Calculated properties

Sc₅AsO₄ (Immm, No. 71) by MACE-MPA-0 (machine-learned potential) → unit cell volume (20 atoms) 261.5 Å³
InAgIrMg (F4̄3m, No. 216) by SCAN → unit cell volume 267.1 Å³, number of formula units Z 4, volume per atom 16.69 Å³
Cs2In2(Te4O10)(TeO3)2 (P-1) by r2SCAN+D3 → unit cell volume (26 atoms) 466.7 Å³, volume per atom 17.95 Å³
Ge₅O₂₅As₆ (P3̄1c, No. 163) by r2SCAN+rVV10 → unit cell volume 1026 Å³, number of atoms in the cell 72
W2SiGe3 (C2) by MACE-MPA-0 (machine-learned potential) → unit cell volume 176.5 Å³, number of formula units Z 2
GaCd₂Mg (Cmcm, No. 63) by PBEsol (remark: doubtful) → unit cell volume (Z = 4) 320.6 Å³
HfAc₂Rb₂Se₆ (C2/m, No. 12) by r2SCAN+rVV10 → unit cell volume (Z = 2) 778.4 Å³
Sb8Te9 (R-3m) by LDA → unit cell volume (hexagonal axes, Z = 3) 1591 Å³
NiFeNb₆ (I4/mmm, No. 139) by r2SCAN → unit cell volume 261.6 Å³, number of atoms in the cell 16
TaCu₂AgTe₄ (P4̄2m, No. 111) by r2SCAN → unit cell volume (8 atoms) 228.6 Å³
CuMnZr₂ (Immm, No. 71) by MACE-MPA-0 (machine-learned potential) → unit cell volume (32 atoms) 545.4 Å³
diamond-cubic Ge (Fd-3m) by r2SCAN+rVV10 → unit cell volume (8 atoms) 182.0 Å³, volume per atom 22.76 Å³
W (Im3̄m, No. 229) by PBEsol → unit cell volume (2 atoms) 31.62 Å³
Ru2Co3PtAl6 (P4/mmm) by HSE06 (remark: doubtful) → unit cell volume (12 atoms) 154.5 Å³
Be₂CdMgSe₄ (P3m1, No. 156) by SevenNet-l3i5+D3(BJ) (machine-learned potential) → unit cell volume 173.3 Å³, number of formula units Z 1
PbB₂VO₆ (R3̄, No. 148) by PBEsol → unit cell volume (hexagonal axes) 331.8 Å³, number of atoms in the cell 30, volume per atom 11.06 Å³